r2SCAN predicts that HfMn₆GaGe₅ (space group P6mm) has a hafnium 5d density of states at the Fermi energy per eV per hafnium atom of 0.40, a manganese 3d density of states at the Fermi energy per eV per manganese atom of 0.44, a gallium 4s density of states at the Fermi energy per eV per gallium atom of 0.018, a gallium 4p density of states at the Fermi energy per eV per gallium atom of 0.17, a germanium 4s density of states at the Fermi energy per eV per germanium atom of 0.008 and a germanium 4p density of states at the Fermi energy per eV per germanium atom of 0.12.
r2SCAN predicts that Ti₅CrGa₂ (space group P4̄m2) has a titanium 3d density of states at the Fermi energy per eV per titanium atom of 1.11, a chromium 3d density of states at the Fermi energy per eV per chromium atom of 0.59, a gallium 4s density of states at the Fermi energy per eV per gallium atom of 0.019 and a gallium 4p density of states at the Fermi energy per eV per gallium atom of 0.21.